We ran r²SCAN+rVV10 on ordered BaGe₂.₅Si₀.₅ (Amm2) and found that its density is 5.50 g/cc, its formation energy with respect to competing phases is 103 meV/atom, its cohesive energy is 4.08 eV per atom and its total DOS at the Fermi energy is 0.31 per eV per atom.